Calculated properties

Crystal	Symmetry	Functional	Result
Rb2SrBr4	Pbam, #55	r2SCAN+rVV10	hole effective mass along b 1.8 mₑ; c-axis hole effective mass 2.6 mₑ; hole effective mass along a 4.7 mₑ
HfTcRuSb	F-43m, #216	r2SCAN	DOS at the Fermi level (SOC included) 0.007 per eV per atom